DFT results

Crystal & Space group & Case & Theory & E$_g$ (HSE06+G0W0+SOC) [eV] & Conduction-band-edge exchange splitting ΔE$_{ex}$ (G₀W₀/HSE06 + SOC) [eV] & Energy of the lowest unoccupied d state above the CBM (G0W0 on HSE06, with SOC) [eV] \\
\hline
AgCoF$_3$ & R$\bar{3}$c & start: HSE06 & spin-polarised G₀W₀@HSE06 (with PBE+U's spin-orbit coupling added) & 4.52 & 0.00 & 3.04 \\
CrAsO$_4$ & I4$_1$md & start: HSE06 & spin-polarised G₀W₀@HSE06 (with PBE+U's spin-orbit coupling added) & 2.60 & 0.00 & 2.44 \\
RbLiMnO$_2$ & P$\bar{4}$m2 & start: HSE06 & spin-polarised G₀W₀@HSE06 (with PBEsol+U's spin-orbit coupling added) & 2.23 & 0.00 & 3.38 \\
CoFeAlO$_4$ & Imma & start: HSE06 & spin-polarised G₀W₀@HSE06 (with PBE+U's spin-orbit coupling added) & 3.29 & 1.83 & 0.00 \\